hybrid DFT (HSE06) gives Cs2Al2As2O7 in Imm2 an electronic permittivity of 2.72, a refractive index of 1.65, a birefringence of 0.047, a reflectance below the gap of 0.060 and an electronic polarisability of 21.4 Å³ per formula unit.